Simulation summary

- La$_{2}$MnRh$_{4}$B$_{4}$ in C2/m, monoclinic: r2SCAN (remark: another spin order may be lower) total spin moment 1.95 μB per formula unit
- Mn2V2O7 in C2/c: r2SCAN (remark: another spin order may be lower) total spin moment 10.00 μB per formula unit
- CaNbO$_{3}$ in R3c, rhombohedral: r2SCAN (remark: the magnetic order is undecided) total spin moment 0.18 μB per formula unit
- Zr4VWN6 in C2/m: LDA (remark: not the ground state) total spin moment 1.52 μB per formula unit